## Bi4S5Se (C2/m), (010) surface, 6.1 Å film
SCAN results
remark: doubtful: it includes the strain energy of another functional's geometry
specific surface energy: 0.35 J m-2